Al$_{4}$Ga$_{3}$AgSr$_{2}$ (P-4m2, tetragonal)
functional: DFT-r2SCAN
real relative permittivity (n² − k²) at 633 nm: 9.6
ε″(633 nm): 25

Cs4NaU3O12 (Im-3m)
functional: DFT-r2SCAN
real relative permittivity (n² − k²) at 633 nm: 4.4
ε″(633 nm): 0.07

Lu3TlC (Pm-3m)
functional: DFT-r2SCAN
real relative permittivity (n² − k²) at 633 nm: 9.6
ε″(633 nm): 20

Sn$_{2}$Zn$_{2}$La (Cmcm, orthorhombic)
functional: DFT-r2SCAN
real relative permittivity (n² − k²) at 633 nm: -2.4
ε″(633 nm): 25

Ag$_{3}$PdCa$_{4}$ (Pmm2, orthorhombic)
functional: DFT-r2SCAN
real relative permittivity (n² − k²) at 633 nm: -10
ε″(633 nm): 11

YTiB4 (P6/mmm)
functional: DFT-r2SCAN
real relative permittivity (n² − k²) at 633 nm: 6.8
ε″(633 nm): 14

Lu3Ni2Ge3 (Cmcm)
functional: DFT-r2SCAN
real relative permittivity (n² − k²) at 633 nm: 3.5
ε″(633 nm): 18

Pd6CuGa5 (P2/m)
functional: DFT-r2SCAN
real relative permittivity (n² − k²) at 633 nm: -6.6
ε″(633 nm): 6.1

RuLaP (P2$_{1}$3, cubic)
functional: DFT-r2SCAN
real relative permittivity (n² − k²) at 633 nm: -2.3
ε″(633 nm): 23

Au$_{2}$Mg$_{7}$ (P-3m1, trigonal)
functional: DFT-r2SCAN
real relative permittivity (n² − k²) at 633 nm: -24
ε″(633 nm): 16

RhNi$_{3}$La$_{2}$Sb$_{4}$ (P-4m2, tetragonal)
functional: DFT-r2SCAN
real relative permittivity (n² − k²) at 633 nm: 0.28
ε″(633 nm): 16

PbHgCa (P6$_{3}$/mmc, hexagonal)
functional: DFT-r2SCAN
real relative permittivity (n² − k²) at 633 nm: -9.2
ε″(633 nm): 28

PdCu3Ga3 (P63/m)
functional: DFT-r2SCAN
real relative permittivity (n² − k²) at 633 nm: -2.8
ε″(633 nm): 18

Al$_{4}$Ga$_{2}$Ba$_{3}$ (C2/m, monoclinic)
functional: DFT-r2SCAN
real relative permittivity (n² − k²) at 633 nm: 5.2
ε″(633 nm): 16

Ni$_{4}$Ta$_{3}$Si$_{4}$ (Immm, orthorhombic)
functional: DFT-r2SCAN
real relative permittivity (n² − k²) at 633 nm: 9.0
ε″(633 nm): 19

Mn$_{2}$WV (P4/mmm, tetragonal)
functional: DFT-r2SCAN
real relative permittivity (n² − k²) at 633 nm: 4.3
ε″(633 nm): 19

PtIrSb$_{4}$ (P2$_{1}$/c, monoclinic)
functional: DFT-r2SCAN
real relative permittivity (n² − k²) at 633 nm: 18
ε″(633 nm): 22

velikite (SnHgCu$_{2}$S$_{4}$)
functional: DFT-r2SCAN
real relative permittivity (n² − k²) at 633 nm: 6.6
ε″(633 nm): 5.5

V3WMo3 (P21/m)
functional: DFT-r2SCAN
real relative permittivity (n² − k²) at 633 nm: -2.8
ε″(633 nm): 28

IrLaSiH (P4/nmm, tetragonal)
functional: DFT-r2SCAN
real relative permittivity (n² − k²) at 633 nm: 9.9
ε″(633 nm): 13

In$_{4}$Au$_{4}$Ba$_{3}$ (I-43m, cubic)
functional: DFT-r2SCAN
real relative permittivity (n² − k²) at 633 nm: 2.1
ε″(633 nm): 14

Ta$_{4}$BaO$_{6}$ (P4/mmm, tetragonal)
functional: DFT-r2SCAN
real relative permittivity (n² − k²) at 633 nm: 7.3
ε″(633 nm): 9.3

Ga$_{5}$Ir$_{2}$Y (Immm, orthorhombic)
functional: DFT-r2SCAN
real relative permittivity (n² − k²) at 633 nm: 1.1
ε″(633 nm): 20

SnNi$_{4}$La$_{2}$Ge$_{3}$ (P-4m2, tetragonal)
functional: DFT-r2SCAN
real relative permittivity (n² − k²) at 633 nm: -0.85
ε″(633 nm): 14